Computed values

Ti2HfSe6 (space group C2/m, monoclinic)
functional: DFT-LDA
density of states within about 0.2 eV of the Fermi level: 0.202 states/eV per atom

Zr4CN3 (space group R-3m), at 6 GPa
functional: r²SCAN
density of states within about 0.2 eV of the Fermi level: 0.289 states/eV per atom

MgZn2Rh4Ti (space group P4/mmm, tetragonal), using the TiRh4Zn2Al cell parameters
functional: HSE
density of states within about 0.2 eV of the Fermi level: 0.277 states/eV per atom

CoCaSb2 (space group P4/nmm, tetragonal), 6 GPa
functional: DFT-LDA
density of states within about 0.2 eV of the Fermi level: 0.587 states/eV per atom
spin polarisation near the Fermi level: 9.11 %
largest spin moment on one atom: 0.459 μB
orbital moment of the most magnetic element: 0.033 μB

GaZn2 (space group P-3m1, trigonal)
functional: r²SCAN
remark: doubtful: the k-mesh, or the interpolation on it, may be too coarse
density of states within about 0.2 eV of the Fermi level: 0.240 states/eV per atom

InMn2Ta (space group P4/mmm, tetragonal)
functional: r²SCAN
density of states within about 0.2 eV of the Fermi level: 0.430 states/eV per atom
mean Fermi velocity: 4.885 10⁵ m/s
spin polarisation near the Fermi level: -23.87 %
largest spin moment on one atom: 3.368 μB

Pt5Al (space group Cmmm)
functional: r²SCAN+rVV10
density of states within about 0.2 eV of the Fermi level: 0.773 states/eV per atom

IrZrP (10-10) (space group P-62m, hexagonal), 22.1 Å thick film
functional: rev-vdW-DF2
density of states within about 0.2 eV of the Fermi level: 0.558 states/eV per atom

FeMnTa2 (110) (space group P4/mmm, tetragonal), 4.3 Å thick film
functional: GGA-PBEsol
density of states within about 0.2 eV of the Fermi level: 1.176 states/eV per atom
largest spin moment on one atom: 0.000 μB

Al2NiPt3Y2 (space group P3m1, trigonal)
functional: DFT-LDA
density of states within about 0.2 eV of the Fermi level: 0.531 states/eV per atom

TiNb3C4 (space group Pm-3m)
functional: HSE
density of states within about 0.2 eV of the Fermi level: 0.289 states/eV per atom

GaBiO (space group R-3m)
functional: MVS
density of states within about 0.2 eV of the Fermi level: 0.290 states/eV per atom